ScHf₃Ir₂ in Pmc2₁, 193Ir Mössbauer spectrum by r2SCAN => mean isomer shift δ with respect to metallic iridium 2.45 mm/s
NiIr₃Si₂ in Pmc2₁, 193Ir Mössbauer spectrum by r2SCAN => mean isomer shift δ with respect to metallic iridium -0.56 mm/s
Y2TaIr4Ga3 in P-4m2, 193Ir Mössbauer spectrum by r2SCAN => mean isomer shift δ with respect to metallic iridium 0.86 mm/s
ScIr₅P in P4/mmm, 193Ir Mössbauer spectrum by r2SCAN => mean isomer shift δ with respect to metallic iridium 0.06 mm/s
Sc₃NiIr₂ in P3̄m1, 193Ir Mössbauer spectrum by r2SCAN => mean isomer shift δ with respect to metallic iridium 1.75 mm/s
CrRu₃Ir₁₂ in P4/mmm, 193Ir Mössbauer spectrum by r2SCAN => mean isomer shift δ with respect to metallic iridium 0.47 mm/s